Simulation summary

cubic RbCaF3(100) covered by cubic In2O3(100) / r2SCAN+rVV10 / W_sep 0.82 J/m2 / shortest film–substrate distance 2.13 Å / interface dipole potential step ΔV 2.45 eV
Pbcn Mo2C(010) on I4/mmm TiAl3(101) / r2SCAN+rVV10 / W_sep 4.70 J/m2 / shortest film–substrate distance 1.96 Å / Φ(film) − Φ(substrate) -0.07 eV
Fd-3m Bi2Ru2O7(111) on Fm-3m NiSi2(111) / r2SCAN+rVV10 / W_sep 3.11 J/m2 / shortest film–substrate distance 1.65 Å / Φ(film) − Φ(substrate) 0.801 eV
hexagonal BeO(11-20) covered by orthorhombic Ca2Si(100) / r2SCAN+rVV10 / W_sep 0.513 J/m2 / shortest film–substrate distance 2.40 Å / interface dipole potential step ΔV 0.152 eV
hexagonal NiSb(10-10) covered by cubic CoSi(110) / r2SCAN+rVV10 / W_sep 1.61 J/m2 / shortest film–substrate distance 2.25 Å / Φ(film) − Φ(substrate) 0.35 eV
cubic Si(110) covered by orthorhombic BaCO3(001), lattice match 3 / r2SCAN+rVV10 / W_sep 0.279 J/m2 / shortest film–substrate distance 3.00 Å / interface dipole potential step ΔV -0.876 eV
In(101) deposited on KTaO3(110) (cubic perovskite structure) / r2SCAN+rVV10 (remark: this method failed a lab check: a work of adhesion's change between two substrates) / W_sep 0.510 J/m2 / Wad (capped at 2γ_metal) 0.509 J/m2 / Young contact angle θY 90.8 deg
hexagonal CdS(0001)B covered by hexagonal SrIn2P2(0001), lattice match 3 / r2SCAN+rVV10 / W_sep 1.26 J/m2 / shortest film–substrate distance 2.45 Å / interface dipole potential step ΔV -1.43 eV
trigonal MgO2H2(0001) covered by cubic TiN(100) / r2SCAN+rVV10 (remark: this method failed a lab check: work of separation) / W_sep 0.623 J/m2
I-42d CuGaTe2(103) on I-42d AgInS2(103) / r2SCAN+rVV10 / W_sep 1.53 J/m2 / shortest cross-interface distance d_min 2.26 Å / interfacial dipole shift -0.75 eV
orthorhombic InGaN2(010) [wurtzite (10-10)] covered by hexagonal WSe2(0001) / r2SCAN+rVV10 / W_sep 0.64 J/m2 / shortest film–substrate distance 2.97 Å / interface dipole potential step ΔV -0.54 eV
cubic SrSe(100) covered by cubic VN(100) / r2SCAN+rVV10 (remark: this method failed a lab check: work of separation) / W_sep 0.57 J/m2
chalcopyrite CuAlTe2(110) covered by tetragonal AlInAs2(100) [zincblende (110)] / r2SCAN+rVV10 / W_sep 1.38 J/m2 / shortest cross-interface distance d_min 2.35 Å / interfacial dipole shift 0.05 eV
cubic GaN(111)A covered by α-Ti3AlC2(0001) / r2SCAN+rVV10 (remark: this method failed a lab check: work of separation) / W_sep 4.75 J/m2
Pmmn Cu3Sn(001) on P63/mmc Ru(10-10) / r2SCAN+rVV10 / W_sep 4.22 J/m2 / shortest film–substrate distance 2.67 Å / Φ(film) − Φ(substrate) -0.183 eV
trigonal SrSb2O6(10-12) covered by orthorhombic GeAsSe(001) / r2SCAN+rVV10 / W_sep 0.39 J/m2 / shortest film–substrate distance 2.80 Å / interface dipole potential step ΔV -0.95 eV
chalcopyrite ZnSnSb2(101) covered by tetragonal CuGaS2(101) / r2SCAN+rVV10 / W_sep 0.77 J/m2 / shortest film–substrate distance 2.36 Å / interface dipole potential step ΔV 0.14 eV
rhombohedral NaNO3(0001) covered by MAX-phase Ti2AlN(0001) / r2SCAN+rVV10 (remark: this method failed a lab check: work of separation) / W_sep 6.95 J/m2
Pt(001) deposited on SrHfO3(001) (orthorhombic perovskite structure) / r2SCAN+rVV10 (remark: this method failed a lab check: a work of adhesion's change between two substrates) / W_sep 1.68 J/m2 / Wad (capped at 2γ_metal) 1.68 J/m2 / Young contact angle θY 109 deg
cubic ZrO2(111) covered by hexagonal TaB2(0001) / r2SCAN+rVV10 (remark: this method failed a lab check: work of separation) / W_sep 1.70 J/m2
orthorhombic As2O5(100) covered by cubic SrF2(110) / r2SCAN+rVV10 / W_sep 0.18 J/m2 / shortest film–substrate distance 1.46 Å / interface dipole potential step ΔV -1.74 eV
cubic Na2Se(110) covered by cubic Li2Te(110), lattice match 3 / r2SCAN+rVV10 / W_sep 0.854 J/m2 / shortest film–substrate distance 2.72 Å / interface dipole potential step ΔV 1.05 eV
orthorhombic LaGaO3(001) covered by tetragonal Si3Ge(112) [diamond structure (110)] / r2SCAN+rVV10 / W_sep 1.91 J/m2 / shortest film–substrate distance 1.75 Å / interface dipole potential step ΔV 2.16 eV
cubic BN(110) covered by tetragonal LaCuOS(101) / r2SCAN+rVV10 / W_sep 0.856 J/m2 / shortest film–substrate distance 1.46 Å / interface dipole potential step ΔV -1.61 eV
orthorhombic BaCu2Se2(100) covered by tetragonal InGaP2(112) [zincblende (110)] / r2SCAN+rVV10 / W_sep 1.26 J/m2 / shortest film–substrate distance 2.20 Å / interface dipole potential step ΔV 0.0196 eV
orthorhombic CaCl2(100) covered by orthorhombic RuSb2(010) / r2SCAN+rVV10 / W_sep 0.23 J/m2 / shortest film–substrate distance 2.60 Å / interface dipole potential step ΔV -0.21 eV
F-43m InAs(111)A on R-3m Sb2Te3(0001) / r2SCAN+rVV10 / W_sep 0.403 J/m2 / shortest film–substrate distance 3.18 Å / interface dipole potential step ΔV 0.111 eV
tetragonal BaTe2(100) covered by zinc-blende ZnTe(111)B / r2SCAN+rVV10 / W_sep 0.75 J/m2 / shortest film–substrate distance 2.54 Å / interface dipole potential step ΔV 1.02 eV
vacancy-ordered double perovskite Cs2ZrCl6(110) covered by α-Al(111), lattice match 2 / r2SCAN+rVV10 (remark: this method failed a lab check: work of separation) / W_sep 0.168 J/m2
Pm-3m Ti3InN(100) on Pm-3m TbHg(100) / r2SCAN+rVV10 / W_sep 2.58 J/m2 / shortest film–substrate distance 2.41 Å / Φ(film) − Φ(substrate) 0.203 eV
trigonal Ge2Sb2Te5(0001) covered by cubic Fe(110) / r2SCAN+rVV10 (remark: this method failed a lab check: work of separation) / W_sep 1.52 J/m2
cubic BaZrO3(110) covered by tetragonal CdSnP2(110) / r2SCAN+rVV10 / W_sep 1.21 J/m2 / shortest film–substrate distance 2.07 Å / interface dipole potential step ΔV 1.17 eV